Calculated properties

## ScVO3 in Pnma
r2SCAN+U results
isochoric heat capacity (50 K): 7.5 J/(mol K)
isochoric heat capacity (100 K): 30.5 J/(mol K)
isochoric heat capacity (200 K): 71.5 J/(mol K)
isochoric heat capacity (298 K): 94.0 J/(mol K)
isochoric heat capacity (600 K): 115.5 J/(mol K)
isochoric heat capacity (1000 K): 121.0 J/(mol K)

## rhombohedral Nb2V3Si in R-3m
r2SCAN meta-GGA results
energy above hull: 33 meV/atom
cohesive energy: 5.61 eV/atom
states at Fermi level: 0.83 per eV per atom
unenhanced Sommerfeld coefficient: 11.76 mJ/(mol K²)
density: 6.92 g/cm³

## hexagonal FeGa2Al6 in P-62m
PBEsol+DMFT results
electronic heat capacity coefficient γ: 13.149 mJ/(mol K²)

## orthorhombic CaSc5Pt6 in Cmmm
r2SCAN meta-GGA results
energy above hull: 27 meV/atom
cohesive energy: 5.93 eV/atom
states at Fermi level: 0.50 per eV per atom
unenhanced Sommerfeld coefficient: 14.3 mJ/(mol K²)
density: 10.93 g/cm³
formation energy with spin-orbit coupling: -1.208 eV/atom

## MnFeRh6 in P4/mmm
r2SCAN meta-GGA results
energy above hull: 20 meV/atom
cohesive energy: 5.24 eV/atom
states at Fermi level: 0.88 per eV per atom
unenhanced Sommerfeld coefficient: 16.48 mJ/(mol K²)
density: 11.12 g/cm³

## CuAgO2 in I4122
PBEsol+DMFT results
electronic heat capacity coefficient γ: 11.172 mJ/(mol K²)

## tetragonal MnGaAl2 (1 0 0) in I4/mmm, t_film = 3.7 Å
PBEsol+DMFT results
electronic heat capacity coefficient γ: 31.344 mJ/(mol K²)

## tetragonal Mg5Ni4Ag in P4/mmm
r2SCAN meta-GGA results
energy above hull: 52 meV/atom
cohesive energy: 3.11 eV/atom
states at Fermi level: 0.32 per eV per atom
unenhanced Sommerfeld coefficient: 7.5 mJ/(mol K²)
density: 5.28 g/cm³

## monoclinic Co2AlNi2 in C2/m
PBEsol+DMFT results
electronic heat capacity coefficient γ: 57.10 mJ/(mol K²)

## monoclinic AlHf3N5 in C2/m
PET-MAD, harmonic, on a structure that the potential relaxed and DFT didn't results
ratio of the lowest phonon gap's upper edge to its lower (1 if there is no gap) by a learned potential: 1
zero-point energy by a learned potential: 73.4 meV per atom
vibrational entropy at 298 K by a learned potential: 163.8 J/(mol K)

## RhNiP in P4/nmm
PBEsol+DMFT results
electronic heat capacity coefficient γ: 0.999 mJ/(mol K²)

## HfZrFe4 in F-43m
r2SCAN meta-GGA results
energy above hull: 3 meV/atom
cohesive energy: 5.34 eV/atom
states at Fermi level: 0.55 per eV per atom
unenhanced Sommerfeld coefficient: 7.74 mJ/(mol K²)
density: 9.29 g/cm³
formation energy with spin-orbit coupling: -0.228 eV/atom

## orthorhombic TmAsS in Pnma
r2SCAN meta-GGA results
energy above hull: 0.0 meV/atom
states at Fermi level: 0.009 per eV per atom
unenhanced Sommerfeld coefficient: 0.06 mJ/(mol K²)
density: 7.67 g/cm³

## monoclinic KCeAuTe3 in P2_1/m
r2SCAN+rVV10 results
cohesive energy: 3.83 eV/atom
states at Fermi level: 0.55 per eV per atom
unenhanced Sommerfeld coefficient: 7.74 mJ/(mol K²)
density: 6.23 g/cm³
formation energy with spin-orbit coupling: -1.067 eV/atom

## cubic NiAg7 in Fm-3m
PBEsol+DMFT results
electronic heat capacity coefficient γ: 8.936 mJ/(mol K²)

## triclinic Na2Cr2O7 in P-1
r2SCAN meta-GGA results
isochoric heat capacity (50 K): 56 J/(mol K)
isochoric heat capacity (100 K): 112 J/(mol K)
isochoric heat capacity (200 K): 172 J/(mol K)
isochoric heat capacity (298 K): 204 J/(mol K)
isochoric heat capacity (600 K): 248 J/(mol K)
isochoric heat capacity (1000 K): 263 J/(mol K)

## La3NiBi in Pnma
r2SCAN+rVV10 results
energy above hull: 0.0 meV/atom
cohesive energy: 4.71 eV/atom
states at Fermi level: 0.30 per eV per atom
unenhanced Sommerfeld coefficient: 3.55 mJ/(mol K²)
density: 7.46 g/cm³
formation energy with spin-orbit coupling: -0.671 eV/atom

## hexagonal VNi6Pt in P-6m2
r2SCAN meta-GGA results
energy above hull: 112 meV/atom
cohesive energy: 4.86 eV/atom
states at Fermi level: 1.07 per eV per atom
unenhanced Sommerfeld coefficient: 20.08 mJ/(mol K²)
density: 10.94 g/cm³
formation energy with spin-orbit coupling: -0.081 eV/atom

## Hf3TiIn in Cmcm
r2SCAN meta-GGA results
energy above hull: 56 meV/atom
cohesive energy: 5.33 eV/atom
states at Fermi level: 0.86 per eV per atom
unenhanced Sommerfeld coefficient: 10.15 mJ/(mol K²)
density: 11.05 g/cm³
formation energy with spin-orbit coupling: -0.100 eV/atom

## orthorhombic Mg3Ga13 in Amm2
r2SCAN meta-GGA results
energy above hull: 110 meV/atom
cohesive energy: 2.61 eV/atom
states at Fermi level: 0.38 per eV per atom
unenhanced Sommerfeld coefficient: 14.1 mJ/(mol K²)
density: 5.65 g/cm³

## monoclinic Cr2PdAu6 in C2/m
r2SCAN meta-GGA results
energy above hull: 0.0 meV/atom
cohesive energy: 3.63 eV/atom
states at Fermi level: 0.31 per eV per atom
unenhanced Sommerfeld coefficient: 6.48 mJ/(mol K²)
density: 15.4 g/cm³
formation energy with spin-orbit coupling: -0.127 eV/atom

## TaTiCN in R3m
PBEsol+DMFT results
electronic heat capacity coefficient γ: 3.440 mJ/(mol K²)

## orthorhombic SrAg2In4 in Pnma
r2SCAN meta-GGA results
energy above hull: 15 meV/atom
cohesive energy: 2.75 eV/atom
states at Fermi level: 0.31 per eV per atom
unenhanced Sommerfeld coefficient: 5.11 mJ/(mol K²)
density: 7.42 g/cm³

## IrIn3 in Pnma
r2SCAN meta-GGA results
vibrational entropy (50 K): 26.4 J/(mol K)
vibrational entropy (100 K): 71.6 J/(mol K)
vibrational entropy (200 K): 132.8 J/(mol K)
vibrational entropy (298 K): 170.8 J/(mol K)
vibrational entropy (600 K): 239.6 J/(mol K)
vibrational entropy (1000 K): 290.4 J/(mol K)

## hexagonal NiS in P6_3/m
r2SCAN meta-GGA results
energy above hull: 54 meV/atom
cohesive energy: 4.24 eV/atom
states at Fermi level: 0.49 per eV per atom
unenhanced Sommerfeld coefficient: 2.32 mJ/(mol K²)
density: 4.14 g/cm³
observed: NiS (millerite, R3m): density 5.41 g/cm³; NiS (nickel arsenide structure, P63/mmc): Sommerfeld coefficient 7.12 mJ/(mol K²) (metallic phase stabilised by non-stoichiometry); NiS (phase not stated): cohesive energy 189 kcal/mol

## orthorhombic ThCo2GeC in Cmcm
r2SCAN meta-GGA results
energy above hull: 40 meV/atom
cohesive energy: 5.75 eV/atom
states at Fermi level: 0.54 per eV per atom
unenhanced Sommerfeld coefficient: 6.35 mJ/(mol K²)
density: 9.86 g/cm³
formation energy with spin-orbit coupling: -0.377 eV/atom

## Sc2InN3 in P-3m1
PET-OMAD-S (machine-learned potential) results
lowest optical phonon at the zone centre (negative if imaginary): 124.6 cm⁻¹
mean linear thermal expansion coefficient at 300 K: 8.914 10⁻⁶/K
thermal expansion coefficient across the c axis at 300 K: 7.017 10⁻⁶/K
thermal expansion coefficient along the c axis at 300 K: 12.71 10⁻⁶/K
mean Grüneisen parameter at 300 K: 1.846
heat capacity at constant pressure at 300 K: 120.48 J/(mol K)

## orthorhombic Nb2Ru3Sn in Cmmm
r2SCAN meta-GGA results
energy above hull: 116 meV/atom
cohesive energy: 6.07 eV/atom
states at Fermi level: 0.87 per eV per atom
unenhanced Sommerfeld coefficient: 12.36 mJ/(mol K²)
density: 10.52 g/cm³
formation energy with spin-orbit coupling: -0.230 eV/atom

## monoclinic Co2MnTe6 in C2/m
r2SCAN+rVV10 results
energy above hull: 44 meV/atom
cohesive energy: 3.38 eV/atom
states at Fermi level: 0.34 per eV per atom
unenhanced Sommerfeld coefficient: 7.20 mJ/(mol K²)
density: 7.06 g/cm³
formation energy with spin-orbit coupling: -0.222 eV/atom

## tetragonal LaRu2As2 in I4/mmm
r2SCAN meta-GGA results
vibrational entropy (50 K): 25.5 J/(mol K)
vibrational entropy (100 K): 67.0 J/(mol K)
vibrational entropy (200 K): 134.0 J/(mol K)
vibrational entropy (298 K): 179.5 J/(mol K)
vibrational entropy (600 K): 263.5 J/(mol K)
vibrational entropy (1000 K): 327.0 J/(mol K)

## orthorhombic LaAgGa2 in Cmcm
r2SCAN meta-GGA results
energy above hull: 75 meV/atom
cohesive energy: 3.66 eV/atom
states at Fermi level: 0.45 per eV per atom
unenhanced Sommerfeld coefficient: 4.28 mJ/(mol K²)
density: 7.49 g/cm³

## Sr2Mn3(HPO4)2(PO4)2 in P21/c
r2SCAN+U results
vibrational entropy (50 K): 38 J/(mol K)
vibrational entropy (100 K): 140 J/(mol K)
vibrational entropy (200 K): 332 J/(mol K)
vibrational entropy (298 K): 489 J/(mol K)
vibrational entropy (600 K): 842 J/(mol K)
vibrational entropy (1000 K): 1148 J/(mol K)